Computed values

Crystal; Symmetry; Theory; Average Bader volume of Gd [Å^3]; Average Bader volume of Ge [Å^3]; Average Bader volume of O [Å^3]
triclinic Gd2Ge2O7; P1; r2SCAN; 14.3; 7.8; 14.1